Computed values

## MgLaAu₂Zn₂ (#12)
HISS results
volume of the conventional unit cell: 249.0 Å³
number of formula units Z: 2
volume per atom: 20.75 Å³